At the r2SCAN+U level, monoclinic Ca₂CrRuO₆ (P2₁/c) shows an incompressibility of 185 GPa. At the r2SCAN meta-GGA level, Mn4Fe8GeSi3 (R-3m) shows a total magnetic moment per atom of 0.00 μ_B/atom.